trigonal PdCuSn2 (space group P-3m1, no. 164) / r2SCAN meta-GGA / E_above_hull 8 meV per atom / crystal binding energy relative to isolated atoms 3.87 eV/atom / electronic density of states at the Fermi level N(E_F) 0.31 per eV per atom / bare Sommerfeld coefficient 2.96 mJ/(mol K²) / crystal density 8.75 g/cm^3 / formation enthalpy with spin-orbit coupling -0.241 eV/atom
monoclinic Mg3Sc2TaN6 (space group C2/m, no. 12) / r2SCAN meta-GGA / E_above_hull 76 meV per atom / crystal binding energy relative to isolated atoms 5.60 eV/atom / electronic density of states at the Fermi level N(E_F) 0.28 per eV per atom / bare Sommerfeld coefficient 8.0 mJ/(mol K²) / crystal density 5.49 g/cm^3 / formation enthalpy with spin-orbit coupling -1.439 eV/atom
orthorhombic La3CoAg (space group Pnma, no. 62) / r2SCAN meta-GGA / E_above_hull 0.0 meV per atom / crystal binding energy relative to isolated atoms 4.02 eV/atom / electronic density of states at the Fermi level N(E_F) 0.79 per eV per atom / bare Sommerfeld coefficient 9.35 mJ/(mol K²) / crystal density 6.83 g/cm^3
Ti3BO (space group Cmcm) / r2SCAN meta-GGA / E_above_hull 18 meV per atom / crystal binding energy relative to isolated atoms 6.15 eV/atom / electronic density of states at the Fermi level N(E_F) 0.62 per eV per atom / bare Sommerfeld coefficient 7.35 mJ/(mol K²) / crystal density 4.94 g/cm^3
MnRuRh4 (space group P4/mmm) / r2SCAN meta-GGA / E_above_hull 33 meV per atom / crystal binding energy relative to isolated atoms 5.34 eV/atom / electronic density of states at the Fermi level N(E_F) 1.03 per eV per atom / bare Sommerfeld coefficient 14.64 mJ/(mol K²) / crystal density 11.55 g/cm^3
trigonal NaAgInBr6 (space group P312, no. 149) / r²SCAN+rVV10 / E_above_hull 48 meV per atom / crystal binding energy relative to isolated atoms 2.66 eV/atom / electronic density of states at the Fermi level N(E_F) 0.61 per eV per atom / bare Sommerfeld coefficient 12.96 mJ/(mol K²) / crystal density 4.62 g/cm^3
monoclinic CaYIrGe2 (space group C2/m, no. 12) / r2SCAN meta-GGA / E_above_hull 18 meV per atom / crystal binding energy relative to isolated atoms 5.11 eV/atom / electronic density of states at the Fermi level N(E_F) 0.34 per eV per atom / bare Sommerfeld coefficient 4.00 mJ/(mol K²) / crystal density 7.33 g/cm^3 / formation enthalpy with spin-orbit coupling -0.890 eV/atom
monoclinic ScNi2Zn2 (space group C2/m, no. 12) / r2SCAN meta-GGA / E_above_hull 60 meV per atom / crystal binding energy relative to isolated atoms 3.60 eV/atom / electronic density of states at the Fermi level N(E_F) 0.52 per eV per atom / bare Sommerfeld coefficient 6.15 mJ/(mol K²) / crystal density 7.13 g/cm^3
cubic Hf6Ir7Al16 (space group Fm-3m, no. 225) / r2SCAN meta-GGA / E_above_hull 0.0 meV per atom / crystal binding energy relative to isolated atoms 5.92 eV/atom / electronic density of states at the Fermi level N(E_F) 0.52 per eV per atom / bare Sommerfeld coefficient 35.4 mJ/(mol K²) / crystal density 10.33 g/cm^3 / formation enthalpy with spin-orbit coupling -0.898 eV/atom
Ba6Bi2PSe (space group P21/c) / r²SCAN+rVV10 / E_above_hull 67 meV per atom / crystal binding energy relative to isolated atoms 3.83 eV/atom / electronic density of states at the Fermi level N(E_F) 0.36 per eV per atom / bare Sommerfeld coefficient 8.5 mJ/(mol K²) / crystal density 5.20 g/cm^3 / formation enthalpy with spin-orbit coupling -1.354 eV/atom
Ni14GaAs (space group P4/mmm) / r2SCAN meta-GGA / E_above_hull 45 meV per atom / crystal binding energy relative to isolated atoms 4.51 eV/atom / electronic density of states at the Fermi level N(E_F) 1.18 per eV per atom / bare Sommerfeld coefficient 44.6 mJ/(mol K²) / crystal density 9.25 g/cm^3
monoclinic Ca5Ge4 (space group C2/m, no. 12) / r2SCAN meta-GGA / E_above_hull 30 meV per atom / crystal binding energy relative to isolated atoms 3.60 eV/atom / electronic density of states at the Fermi level N(E_F) 0.27 per eV per atom / bare Sommerfeld coefficient 5.76 mJ/(mol K²) / crystal density 3.53 g/cm^3
La3CoSn (space group P-1) / r2SCAN meta-GGA / E_above_hull 72 meV per atom / crystal binding energy relative to isolated atoms 4.37 eV/atom / electronic density of states at the Fermi level N(E_F) 0.69 per eV per atom / bare Sommerfeld coefficient 8.15 mJ/(mol K²) / crystal density 6.95 g/cm^3 / formation enthalpy with spin-orbit coupling -0.418 eV/atom
tetragonal BaIr2BAs (space group I4mm, no. 107) / r2SCAN meta-GGA / E_above_hull 9 meV per atom / crystal binding energy relative to isolated atoms 5.75 eV/atom / electronic density of states at the Fermi level N(E_F) 0.27 per eV per atom / bare Sommerfeld coefficient 3.15 mJ/(mol K²) / crystal density 10.39 g/cm^3 / formation enthalpy with spin-orbit coupling -0.659 eV/atom
rhombohedral Nb3WS8 (space group R3m, no. 160) / r²SCAN+rVV10 / E_above_hull 18 meV per atom / crystal binding energy relative to isolated atoms 5.57 eV/atom / electronic density of states at the Fermi level N(E_F) 0.42 per eV per atom / bare Sommerfeld coefficient 12.0 mJ/(mol K²) / crystal density 5.17 g/cm^3 / formation enthalpy with spin-orbit coupling -1.124 eV/atom
tetragonal Sc4PdGa3 (space group P4/mmm, no. 123) / r2SCAN meta-GGA / E_above_hull 25 meV per atom / crystal binding energy relative to isolated atoms 4.30 eV/atom / electronic density of states at the Fermi level N(E_F) 0.38 per eV per atom / bare Sommerfeld coefficient 7.12 mJ/(mol K²) / crystal density 5.57 g/cm^3
rhombohedral La8SiP3Cl4 (space group R-3m, no. 166) / r²SCAN+rVV10 / E_above_hull 0.0 meV per atom / crystal binding energy relative to isolated atoms 5.29 eV/atom / electronic density of states at the Fermi level N(E_F) 0.50 per eV per atom / bare Sommerfeld coefficient 18.9 mJ/(mol K²) / crystal density 5.27 g/cm^3
tetragonal ZrNiRu2B (space group P4/mmm, no. 123) / r2SCAN meta-GGA / E_above_hull 25 meV per atom / crystal binding energy relative to isolated atoms 6.33 eV/atom / electronic density of states at the Fermi level N(E_F) 0.25 per eV per atom / bare Sommerfeld coefficient 2.90 mJ/(mol K²) / crystal density 9.16 g/cm^3
Ca2MgAu9Zn2 (space group C222) / r2SCAN meta-GGA / E_above_hull 5 meV per atom / crystal binding energy relative to isolated atoms 3.36 eV/atom / electronic density of states at the Fermi level N(E_F) 0.24 per eV per atom / bare Sommerfeld coefficient 8.0 mJ/(mol K²) / crystal density 12.62 g/cm^3 / formation enthalpy with spin-orbit coupling -0.534 eV/atom
Sc5Mg4Rh (space group P4/mmm) / r2SCAN meta-GGA / E_above_hull 17 meV per atom / crystal binding energy relative to isolated atoms 3.47 eV/atom / electronic density of states at the Fermi level N(E_F) 0.83 per eV per atom / bare Sommerfeld coefficient 19.6 mJ/(mol K²) / crystal density 3.22 g/cm^3
rhombohedral Ba2In15Sn2 (space group R-3m, no. 166) / r2SCAN meta-GGA / E_above_hull 93 meV per atom / crystal binding energy relative to isolated atoms 2.63 eV/atom / electronic density of states at the Fermi level N(E_F) 0.43 per eV per atom / bare Sommerfeld coefficient 19.2 mJ/(mol K²) / crystal density 6.79 g/cm^3 / formation enthalpy with spin-orbit coupling -0.184 eV/atom
orthorhombic La3As2Se (space group Immm, no. 71) / r²SCAN+rVV10 / E_above_hull 0.0 meV per atom / crystal binding energy relative to isolated atoms 5.62 eV/atom / electronic density of states at the Fermi level N(E_F) 0.31 per eV per atom / bare Sommerfeld coefficient 4.32 mJ/(mol K²) / crystal density 6.17 g/cm^3
orthorhombic ScZrPt2 (space group Amm2, no. 38) / r2SCAN meta-GGA / E_above_hull 21 meV per atom / crystal binding energy relative to isolated atoms 6.51 eV/atom / electronic density of states at the Fermi level N(E_F) 0.59 per eV per atom / bare Sommerfeld coefficient 5.60 mJ/(mol K²) / crystal density 11.6 g/cm^3 / formation enthalpy with spin-orbit coupling -1.228 eV/atom
orthorhombic UNb2O7 (space group Cmcm, no. 63) / r²SCAN+U / E_above_hull 0.0 meV per atom / electronic density of states at the Fermi level N(E_F) 0.02 per eV per atom / bare Sommerfeld coefficient 0.5 mJ/(mol K²) / crystal density 6.82 g/cm^3 / DOS at the Fermi level (SOC included) 0.04 per eV per atom
RbEuSiS4 (space group P212121) / r²SCAN+rVV10 / E_above_hull 0.0 meV per atom / crystal binding energy relative to isolated atoms 4.42 eV/atom / electronic density of states at the Fermi level N(E_F) 0.20 per eV per atom / bare Sommerfeld coefficient 3.29 mJ/(mol K²) / crystal density 3.58 g/cm^3; vs measured: RbEuSiS4 (orthorhombic): density = 3.628 g/cm³ (X-ray density)
monoclinic AgBi2 (space group C2/m, no. 12) / r²SCAN+rVV10 / E_above_hull 132 meV per atom / crystal binding energy relative to isolated atoms 2.62 eV/atom / electronic density of states at the Fermi level N(E_F) 0.41 per eV per atom / bare Sommerfeld coefficient 2.88 mJ/(mol K²) / crystal density 10.71 g/cm^3 / formation enthalpy with spin-orbit coupling 0.139 eV/atom
tetragonal YPt6Sb (space group P4/mmm, no. 123) / r2SCAN meta-GGA / E_above_hull 67 meV per atom / crystal binding energy relative to isolated atoms 5.71 eV/atom / electronic density of states at the Fermi level N(E_F) 0.36 per eV per atom / bare Sommerfeld coefficient 6.88 mJ/(mol K²) / crystal density 16.98 g/cm^3 / formation enthalpy with spin-orbit coupling -0.573 eV/atom
cubic HfNiRhIn (space group F-43m, no. 216) / r2SCAN meta-GGA / E_above_hull 51 meV per atom / crystal binding energy relative to isolated atoms 5.32 eV/atom / electronic density of states at the Fermi level N(E_F) 0.44 per eV per atom / bare Sommerfeld coefficient 4.16 mJ/(mol K²) / crystal density 11.76 g/cm^3 / formation enthalpy with spin-orbit coupling -0.608 eV/atom
monoclinic Ca2Mg3Au4 (space group P21/c, no. 14) / r2SCAN meta-GGA / E_above_hull 0.0 meV per atom / crystal binding energy relative to isolated atoms 3.26 eV/atom / electronic density of states at the Fermi level N(E_F) 0.39 per eV per atom / bare Sommerfeld coefficient 8.19 mJ/(mol K²) / crystal density 8.09 g/cm^3 / formation enthalpy with spin-orbit coupling -0.714 eV/atom
tetragonal ThRh2B2C (space group I4/mmm, no. 139) / r2SCAN meta-GGA / E_above_hull 0.0 meV per atom / crystal binding energy relative to isolated atoms 6.88 eV/atom / electronic density of states at the Fermi level N(E_F) 0.17 per eV per atom / bare Sommerfeld coefficient 2.40 mJ/(mol K²) / crystal density 10.26 g/cm^3 / formation enthalpy with spin-orbit coupling -0.741 eV/atom
tetragonal Ba2MgAg4Ge3 (space group P-4m2, no. 115) / r2SCAN meta-GGA / E_above_hull 120 meV per atom / crystal binding energy relative to isolated atoms 3.20 eV/atom / electronic density of states at the Fermi level N(E_F) 0.39 per eV per atom / bare Sommerfeld coefficient 9.2 mJ/(mol K²) / crystal density 6.67 g/cm^3
tetragonal Pt3Ag2 (space group I4/mmm, no. 139) / r2SCAN meta-GGA / E_above_hull 56 meV per atom / crystal binding energy relative to isolated atoms 4.57 eV/atom / electronic density of states at the Fermi level N(E_F) 0.97 per eV per atom / bare Sommerfeld coefficient 11.40 mJ/(mol K²) / crystal density 16.66 g/cm^3 / formation enthalpy with spin-orbit coupling -0.006 eV/atom